## BaGeTeO6 (P312, No. 149), Sb_Te defect
r2SCAN with HSE06 band edges results
remark: further charges may be stable
(0/1-) level relative to the valence band maximum: 1.84 eV
(0/1-) level's depth below the conduction band minimum: 3.19 eV

## Ga2S2Te (I41md), -3% uniaxial strain along [100]
DFT-r2SCAN results
lattice constant c: 10.30 angstrom
mass density: 4.301 g/cm3
average distance from each atom to its closest neighbor: 2.346 angstrom
d_min(Te–first shell): 2.543 angstrom
d_max from Te to its first coordination shell: 2.563 angstrom
mean transverse strain ε_trans: 0.568 %

## ZnPt3O6 (Cmmm), at 300 K
DFT-r2SCAN results
phonon frequency below which 50% of the heat is carried for a grain size of 100 nm: 110 cm-1
phonon frequency below which 90% of the heat is carried for a grain size of 100 nm: 357 cm-1

## KLaTiS4 (P2_1/m, No. 11)
r2SCAN+rVV10 results
modulus of the lanthanum nuclear quadrupole coupling e²Qq/h: 48.7 MHz
highest-frequency La NQR line: 10.2 MHz
principal component of the electric field gradient at the titanium site: -3.56 ×10²¹ V/m²
EFG asymmetry (Ti): 0.30
modulus of the titanium nuclear quadrupole coupling e²Qq/h: 21.3 MHz
highest-frequency Ti NQR line: 4.51 MHz

## VRuAs (Pnma, No. 62), 99Ru Mössbauer spectroscopy
DFT-r2SCAN results
Ru isomer shift relative to Ru metal: -0.41 mm/s
quadrupolar coupling constant at the Ru nucleus: -0.19 mm/s
principal component of the electric field gradient at the ruthenium site: -2.44 ×10²¹ V/m²
EFG asymmetry (Ru): 0.11

## MnPS3 (manganese phosphorus trisulfide) (R-3, No. 148)
r2SCAN+rVV10 results
exfoliation energy: 16.4 meV/Å²
energy cost per atom of exfoliating a layer: 52 meV atom⁻¹
ionization potential (IP) of the isolated layer: 6.20 eV
electron affinity (EA) of a single layer: 4.13 eV
overall nucleus-to-nucleus thickness of the 2D sheet: 3.24 angstrom

## C10H8Br2F2N2Pd (P-1, No. 2), P = 1 GPa
rev-vdW-DF2 results
remark: doubtful
electron effective mass m*: 2.44 m_e

## UVO5 (Pbcm, No. 57), absolute temperature 600 K
r2SCAN+U results
percentage ratio of third-order to harmonic forces under classical thermal sampling: 20
4ph percentage of the scattering rate of heat-carrying modes: 14
off-diagonal contribution to lattice thermal conductivity in percent: 23

## SmNiIn (P-62m, No. 189)
DFT-r2SCAN results
n(Sm 5d) per atom summed over filled states: 2.3
occupied Sm 5d band centre relative to EF: -2.06 eV
n(Ni 3d) per atom summed over filled states: 8.9
occupied Ni 3d band centre relative to EF: -1.61 eV
n(In 5s) per atom summed over filled states: 1.1
occupied In 5s band centre relative to EF: -5.81 eV

## Pt4Cu (I4/m, No. 87)
DFT-r2SCAN results
11 component of the elastic stiffness tensor in Voigt notation: 315 GPa
12 component of the elastic stiffness tensor in Voigt notation: 202 GPa
13 component of the elastic stiffness tensor in Voigt notation: 230 GPa
33 component of the elastic stiffness tensor in Voigt notation: 297 GPa
44 component of the elastic stiffness tensor in Voigt notation: 89.7 GPa
66 component of the elastic stiffness tensor in Voigt notation: 70.9 GPa

## Ba2LaNb0.5Bi0.5O6 (C2/m, No. 12), disordered solid solution
DFT-r2SCAN results
ΔE_mix: 1.3 meV atom⁻¹
enthalpic interaction parameter: 0.052 eV per shared site
mass density: 6.60 g/cm3
(V − V_Vegard)/V_Vegard: 0.0 %

## Si2Te (Cmcm, No. 63)
r2SCAN + SOC results
remark: The undoped crystal's own electrons and holes change the coefficient by 10 μV/K or more up to 10²⁰ per cm³ at 300 K, up to 10²⁰ at 600 K and up to 10²⁰ at 900 K, and the second set's often at heavier doping and lower temperature too. Those values, of which some even have their sign reversed, hang on the overlap, and on giving electrons and holes the same relaxation time. r2SCAN can close a real gap. HSE06 gives these bands a gap of 0.05 eV
carrier concentration n = p in the undoped material at 300 K: 8.3e+19 per cm³
carrier concentration n = p in the undoped material at 600 K: 1.2e+20 per cm³
carrier concentration n = p in the undoped material at 900 K: 1.8e+20 per cm³

## SrMn3(BO3)4 (C2, No. 5)
DFT-HSE06 results
computed band gap Eg: 0.92 eV

## NaMn3(CO3)4 (R32, No. 155)
r2SCAN+U results
mean Bader basin volume V_Bader of Na: 8.7 Å³
mean Bader basin volume V_Bader of Mn: 9.4 Å³
mean Bader basin volume V_Bader of C: 3.0 Å³
mean Bader basin volume V_Bader of O: 13.7 Å³

## SrAuAs (P-6m2, No. 187)
r2SCAN+rVV10 results
remark: metallic, and in good metals electrons carry most of the heat
bulk modulus divided by modulus of rigidity: 1.79
speed of longitudinal sound waves: 3.76 km s⁻¹
shear sound velocity: 2.13 km s⁻¹
mean sound velocity vm: 2.37 km s⁻¹
T_Debye: 243 K
minimum phonon thermal conductivity: 0.53 W/mK

## Pb2CdPtO6 (Cmmm)
DFT-r2SCAN results
mean Bader basin volume V_Bader of Pb: 14.8 Å³
mean Bader basin volume V_Bader of Cd: 15.0 Å³
mean Bader basin volume V_Bader of Pt: 19.0 Å³
mean Bader basin volume V_Bader of O: 12.7 Å³

## CaLa2SnN (P4/mmm, No. 123)
HISS results
lowest zone-centre optic mode frequency (negative when imaginary): 89.59 cm-1

## glassy Si0.51Ge0.25Sr0.24O1.76
r2SCAN with HSE06's shift results
remark: a learned potential made the glass
computed Tauc-plot optical bandgap: 5.410 eV
index of refraction at 633 nm: 1.593

## cubic Pt (111) on orthorhombic Ca3VN3 (010)
r2SCAN+rVV10 with HSE06 band edges results
remark: this method failed a lab check: a barrier's change between two metals on one substrate
electron barrier height: 1.30 eV
hole barrier height: 0.610 eV

## alpha-Mn-type Ti5Re24
DFT-r2SCAN results
11 component of the elastic stiffness tensor in Voigt notation: 490 GPa
12 component of the elastic stiffness tensor in Voigt notation: 250 GPa
44 component of the elastic stiffness tensor in Voigt notation: 87.8 GPa

## FeSbO2 (R-3m)
r2SCAN+U results
largest magnetic moment from the spin density integrated over an atomic sphere: 3.87 μ_B

## Ca2Pt2Au (C2/c, No. 15)
DFT-r2SCAN results
ρλ product along the least favorable axis: 34.7 ×10⁻¹⁶ Ω m²

## CsK2Pt3P2 (R-3m, No. 166)
r2SCAN+rVV10 results
modulus of the potassium nuclear quadrupole coupling e²Qq/h: 1.14 MHz
highest-frequency K NQR line: 0.570 MHz
principal component of the electric field gradient at the phosphorus site: -1.13 ×10²¹ V/m²
EFG asymmetry (P): 0.00

## Sr2CaIn2As4 (C2/m, No. 12)
r2SCAN+D3(BJ) results
remark: doubtful: the cell and its end members may not have kept one structure
mixing enthalpy with respect to C2/m Sr3In2As4 and C2/m Ca3In2As4: -7.903 meV atom⁻¹

## Sr12Zn6In (Im-3, No. 204)
DFT-r2SCAN results
energy above the convex hull: 25 meV atom⁻¹
cohesive energy of the solid: 1.90 eV atom⁻¹
mass density: 3.67 g/cm3

## CuSnBi (F-43m), at 3 GPa
SG4 results
lowest zone-centre optic mode frequency (negative when imaginary): 103.5 cm-1

## Ag3(NO3)2(N3) (Cmc2_1, No. 36), p-type carriers
HSE06 + SOC results
absolute Seebeck coefficient S(T = 300 K) at doping level N = 1e+18 cm⁻³: 656 uV/K
absolute Seebeck coefficient S(T = 300 K) at doping level N = 1e+19 cm⁻³: 458 uV/K
absolute Seebeck coefficient S(T = 300 K) at doping level N = 1e+20 cm⁻³: 270 uV/K
absolute Seebeck coefficient S(T = 300 K) at doping level N = 1e+21 cm⁻³: 111 uV/K

## MgTiPt6 (P4/mmm, No. 123)
SevenNet-0 (machine-learned potential) results
lowest zone-centre optic mode frequency (negative when imaginary): 60.30 cm-1

## Mg2Pd3Al9 (C2/c, No. 15)
DFT-r2SCAN results
enthalpy of formation: -0.45 eV atom⁻¹

## α-polonium
r2SCAN+rVV10 results
shear modulus: 9.0 GPa
E: 25.5 GPa
Poisson coefficient: 0.42
mass density: 9.51 g/cm3
bulk modulus under hydrostatic loading: 52.7 GPa
universal elastic anisotropy (AU): 17
expt.: density 9.32 g/cm³ (α (cubic))

## Li4PbSnO6 (C2, No. 5)
DFT-r2SCAN results
principal component of the electric field gradient at the lead site: 8.28 ×10²¹ V/m²
EFG asymmetry (Pb): 0.30
principal component of the electric field gradient at the tin site: 1.62 ×10²¹ V/m²
EFG asymmetry (Sn): 0.88

## Nd(OH)2Cl (neodymium hydroxychloride) (P2_1/m, No. 11)
DFT-r2SCAN results
K0: 60 GPa